O8 P2 Tl2 Zr1 [P-3] by r2SCAN meta-GGA -> energy above the hull (EAH) 16 meV per atom, cohesive energy (E<sub>coh</sub>) 5.49 eV/atom, ρ<sub>calc</sub> 5.19 g/cm^3, formation energy per atom including spin-orbit coupling -2.438 eV/atom
antimony trifluoride [C2/m] by r2SCAN+rVV10 -> energy above the hull (EAH) 38 meV per atom, cohesive energy (E<sub>coh</sub>) 3.84 eV/atom, ρ<sub>calc</sub> 4.79 g/cm^3, formation energy per atom including spin-orbit coupling -2.461 eV/atom; vs experiment: SbF3 (Ama2): cohesive energy 3.66 eV per atom (heats of formation), density 4.38 g/cm³ (288 to 298 K); SbF3 (orthorhombic, Ama2): formation enthalpy -915.5 kJ/mol (298 K)
Ba2TaVO6 [I4/mmm] by r2SCAN+U -> energy above the hull (EAH) 0.0 meV per atom, ρ<sub>calc</sub> 7.52 g/cm^3, formation energy per atom including spin-orbit coupling -3.225 eV/atom
strontium cobalt tungstate [P-1] by r2SCAN+U -> energy above the hull (EAH) 0.0 meV per atom, ρ<sub>calc</sub> 6.83 g/cm^3
Bi3 Fe3 O12 Sr1 Ti1 [R3] by r2SCAN+U -> energy above the hull (EAH) 17 meV per atom, ρ<sub>calc</sub> 7.49 g/cm^3, formation energy per atom including spin-orbit coupling -1.930 eV/atom
fergusonite YNbO4 [C2/c] by r2SCAN meta-GGA -> energy above the hull (EAH) 0.0 meV per atom, cohesive energy (E<sub>coh</sub>) 7.12 eV/atom, ρ<sub>calc</sub> 5.53 g/cm^3; vs experiment: density 5.52 g/cm³
orthorhombic Tb<sub>2</sub>TiO<sub>5</sub> by r2SCAN meta-GGA (remark: 4f levels left out) -> energy above the hull (EAH) 0.0 meV per atom, ρ<sub>calc</sub> 6.83 g/cm^3
Br2 I4 Pd1 Tl2 [C2/m] by r2SCAN+rVV10 -> energy above the hull (EAH) 21 meV per atom, cohesive energy (E<sub>coh</sub>) 2.49 eV/atom, ρ<sub>calc</sub> 6.52 g/cm^3, formation energy per atom including spin-orbit coupling -0.458 eV/atom
Cs2SrMgF6 [P4/mmm] by r2SCAN meta-GGA -> energy above the hull (EAH) 76 meV per atom, cohesive energy (E<sub>coh</sub>) 4.55 eV/atom, ρ<sub>calc</sub> 4.46 g/cm^3
C5H6ClCrNO3 [Cc] by r2SCAN+rVV10 -> energy above the hull (EAH) 337 meV per atom, cohesive energy (E<sub>coh</sub>) 4.71 eV/atom, ρ<sub>calc</sub> 1.85 g/cm^3
(NH4)2SeBr6 [Fm-3m] by r2SCAN+rVV10 -> energy above the hull (EAH) 0.0 meV per atom, cohesive energy (E<sub>coh</sub>) 2.83 eV/atom, ρ<sub>calc</sub> 3.51 g/cm^3; vs experiment: density 3.326 g/cm³ (298 K)
Ba2MnZrTe5 [Cmc21] by r2SCAN+rVV10 -> energy above the hull (EAH) 32 meV per atom, cohesive energy (E<sub>coh</sub>) 4.33 eV/atom, ρ<sub>calc</sub> 5.71 g/cm^3, formation energy per atom including spin-orbit coupling -1.391 eV/atom
Li2ZnAt4 [I-42m] by r2SCAN+rVV10 -> energy above the hull (EAH) 14 meV per atom, ρ<sub>calc</sub> 5.86 g/cm^3, formation energy per atom including spin-orbit coupling -0.721 eV/atom
Br4 Ce1 F2 K2 [C2/m] by r2SCAN+rVV10 -> energy above the hull (EAH) 85 meV per atom, cohesive energy (E<sub>coh</sub>) 4.00 eV/atom, ρ<sub>calc</sub> 3.78 g/cm^3
sodium zinc pyrophosphate [P4<sub>2</sub>/mnm] by r2SCAN meta-GGA -> energy above the hull (EAH) 9 meV per atom, cohesive energy (E<sub>coh</sub>) 4.86 eV/atom, ρ<sub>calc</sub> 3.11 g/cm^3
Cs2 F5 O1 Rb1 V1 [I4mm] by r2SCAN+U -> energy above the hull (EAH) 0.0 meV per atom, ρ<sub>calc</sub> 4.40 g/cm^3